compound & space group & method & result \\
\hline
Mo$_{2}$Ru$_{2}$CN$_{3}$ & P3m1 & PET-MAD-S 1.6 (machine-learned potential) & volume of the unit cell (Z = 1) 84.91 Å³; volume per atom 10.61 Å³ \\
GaSc$_{3}$N$_{4}$ & P$\bar{4}$3m & PBEsol & unit cell volume (8 atoms) 108.1 Å³ \\